DFT results

## amorphous Si68Y24Sr8 oxide
r2SCAN+rVV10 results
remark: a learned potential made the glass
density: 3.25 g/cm3